According to SevenNet-l3i5 (machine-learned potential), TiGeSi (F222) has a cell volume V (Z = 8) of 360.8 Å³. At the r²SCAN+U level, OsMg$_2$Cu$_3$O$_6$ (C2/m) shows a cell volume V (24 atoms) of 278.2 Å³. According to r²SCAN+rVV10, In$_3$Cs$_2$Br$_9$ (R3m) has a cell volume V (hexagonal axes, Z = 3) of 1423 Å³. According to PET-OMat-S (machine-learned potential), In4Ga2N5As (P3m1) has a cell volume V (Z = 1) of 195.3 Å³. At the r²SCAN+rVV10 level, Tl2Se (P-3m1) shows a cell volume V of 94.94 Å³ and a number of formula units Z of 1. According to r²SCAN+rVV10, PtHfSe$_3$Te (P3m1) has a cell volume V (Z = 1) of 150.7 Å³. According to MACE-MPA-0 (machine-learned potential), NbTiN$_2$ (P321) has a cell volume V (12 atoms) of 131.6 Å³. According to DFT-r2SCAN, Zn$_4$Pd$_3$Rh (P4/mmm) has a cell volume V of 109.6 Å³ and a number of atoms in the cell of 8. At the DFT-PBEsol level, MnNF (Cmmm) shows a cell volume V (12 atoms) of 123.3 Å³. At the B1WC level, V$_2$Ag$_2$MgBaO$_8$ (P$\bar{3}$) shows a cell volume V (14 atoms) of 184.8 Å³ and a volume per atom of 13.20 Å³. At the DFT-PBEsol level, Al$_4$Mo (Immm) (remark: doubtful) shows a cell volume V (Z = 2) of 175.5 Å³ and a volume per atom of 17.55 Å³. At the DFT-PBEsol level, CeAg2Ga (Fm-3m) shows a cell volume V of 320.6 Å³ and a number of atoms in the cell of 16. According to HISS, AlZnCuSe$_3$ (Cm) has a cell volume V of 265.0 Å³ and a number of atoms in the cell of 12. According to MS2, CuPt$_2$Y (P4/mmm) has a cell volume V (4 atoms) of 65.42 Å³. At the PET-OMAD-S (machine-learned potential) level, AlRh$_5$ (P4/mmm) shows a cell volume V of 80.40 Å³ and a number of formula units Z of 1. At the r²SCAN+rVV10 level, YGe$_3$ (Cmcm) shows a cell volume V (Z = 4) of 326.9 Å³. According to DFT-r2SCAN, Zn$_4$LiAs$_3$ (R$\bar{3}$m) has a cell volume V (hexagonal axes, Z = 3) of 456.5 Å³. According to DFT-r2SCAN, GaPt$_3$Ru$_3$ (P3m1) has a cell volume V of 401.8 Å³ and a number of formula units Z of 4. At the DFT-r2SCAN level, Pd$_3$Ba (R$\bar{3}$m) shows a cell volume V (hexagonal axes) of 733.7 Å³, a number of atoms in the cell of 36 and a volume per atom of 20.38 Å³. According to DFT-r2SCAN, Au$_4$Ni$_4$PdAgSr$_2$ (C2) has a cell volume V (Z = 2) of 435.2 Å³. According to DFT-r2SCAN, IrNiB (P2$_1$/m) has a cell volume V (Z = 2) of 64.20 Å³. At the r²SCAN+rVV10 level, Sc$_2$CI$_2$ (R$\bar{3}$m) shows a cell volume V (hexagonal axes) of 347.1 Å³, a number of atoms in the cell of 15 and a volume per atom of 23.14 Å³. According to DFT-PBEsol, Ga$_2$ZnS$_4$ (P1) has a cell volume V (14 atoms) of 287.9 Å³. At the SevenNet-0 (machine-learned potential) level, NbSbO$_5$ (Cmc2$_1$) shows a cell volume V of 410.7 Å³ and a number of formula units Z of 4.